First-principles data

CuAl2-type Zr$_2$Ni / r2SCAN meta-GGA / elongation of the Wulff shape 1.02 / flatness of the minimum-surface-energy crystal shape 1 / surface area fraction of the dominant form on the equilibrium crystal shape 38.3 % / weighted surface energy γ̄ (Wulff shape) 1.89 J/m² / ΔE$_f$ (5 nm particle) -0.039 eV/atom / sphericity (Wulff construction) 0.97
Br1 Cd1 Cl2 Tl1 [Cmcm] / r2SCAN+rVV10 / magnitude of the Br quadrupole coupling constant 162 MHz / highest NQR transition frequency for Br 80.9 MHz / V$_{zz}$(Cl) 11.9 ×10²¹ V/m² / asymmetry parameter η of the Cl EFG tensor 0.10 / magnitude of the Cl quadrupole coupling constant 23.6 MHz / highest NQR transition frequency for Cl 11.8 MHz
Ge3 Y5 [P6$_3$/mcm], at 600 K / r2SCAN meta-GGA (remark: metallic, and in good metals electrons carry most of the heat; by r2SCAN, their part is 5.9 W/(m K) at 300 K; the lattice part leaves out scattering by electrons, so may be too high) / lattice heat conductivity 1.9 W m⁻¹ K⁻¹ / isotopically pure lattice thermal conductivity 1.9 W m⁻¹ K⁻¹ / polycrystalline lattice thermal conductivity (100 nm grain size) 1.6 W m⁻¹ K⁻¹ / phonon thermal diffusivity 1.2 mm²/s / heat capacity at constant volume (C$_v$) 1.63 MJ/(m³ K) / heat-capacity-weighted anharmonic phonon linewidth as a percentage of frequency 2.1
Ag2 F6 Sc1 [Pnnm] / r2SCAN meta-GGA / mean Bader basin volume V$_{Bader}$ of Ag 18.2 Å3 / mean Bader basin volume V$_{Bader}$ of Sc 8.2 Å3 / mean Bader basin volume V$_{Bader}$ of F 15.8 Å3
Cu3 K1 Se2 [C2/m], electron carriers / r2SCAN with spin–orbit coupling (remark: The undoped crystal's own electrons and holes change the coefficient by 10 μV/K or more up to 10¹⁸ per cm³ at 600 K and up to 10¹⁹ at 900 K, and the second set's often at heavier doping and lower temperature too. Those values hang on the gap, and on giving electrons and holes the same relaxation time. r2SCAN usually makes a gap too narrow. HSE06 gives these bands a gap of 1.02 eV) / S (900 K, doping 1e+18 cm⁻³) -127 uV/K / S (900 K, doping 1e+19 cm⁻³) -184 uV/K / S (900 K, doping 1e+20 cm⁻³) -116 uV/K
N2 S1 Zr2 [P-3m1] / HSE06 hybrid DFT / calculated minimum direct band gap 2.62 eV
C$_7$H$_{12}$Cl$_2$O [P-1] / r2SCAN+rVV10 / mean Bader effective charge Q$_B$ of C 0.17 e / mean Bader effective charge Q$_B$ of H 0.04 e / mean Bader effective charge Q$_B$ of O -1.22 e / mean Bader effective charge Q$_B$ of Cl -0.26 e
Hf1 Mg4 N4 [Pbam] / r2SCAN meta-GGA / calculated minimum direct band gap 2.14 eV